At the OFR2 level, Cs1 O2 Sc1 [R-3m] shows a unit-cell volume (hexagonal axes, 12 atoms) of 190.3 Å³.
At the r2SCAN level, 2H delafossite YCuO2 shows a unit cell volume of 122.5 Å³, a number of formula units Z of 2 and a volume per atom of 15.31 Å³.
According to LDA, beta-Sn [I41/amd] has a unit cell volume of 104.2 Å³ and a number of atoms in the cell of 4.
According to PBEsol, Al2 Cu1 Ti1 [P3m1] has a volume of the conventional unit cell of 59.48 Å³ and a number of atoms in the cell of 4.
According to PBE, Pb1 Si3 [C2/m] has a unit cell volume (16 atoms) of 394.2 Å³.
According to r2SCAN+rVV10, C3H5F5O2S [P21/c] has a unit cell volume (64 atoms) of 601.0 Å³.
At the vdW-DF2 level, At3 Br1 N4 Zr4 [Fmm2] shows a cell volume of 1294 Å³ and a number of formula units Z of 4.
According to r2SCAN, F2 O1 Th1 [P21/m] has a unit cell volume (8 atoms) of 125.3 Å³.
At the r2SCAN level, Ca1 F9 Hg2 Rb3 [P-3m1] shows a unit-cell volume of 275.1 Å³ and a number of atoms in the cell of 15.
According to r2SCAN+U, Br6 I2 K3 U1 [C2/m] has a cell volume of 1005 Å³, a number of formula units Z of 2 and a volume per atom of 41.88 Å³.
According to PBEsol, cubic K3Bi has a cell volume of 624.8 Å³ and a number of atoms in the cell of 16.
At the HSE06 level, Tl2Sr11Zn23O36 [Pm] shows a cell volume (72 atoms) of 908.6 Å³.